Simulation summary

r²SCAN run on Al5Ni2V (I4/mmm, #139) finished: mean Bader basin volume (V) = 15.0 Å³, mean Bader basin volume (Ni) = 19.1 Å³, mean Bader basin volume (Al) = 10.5 Å³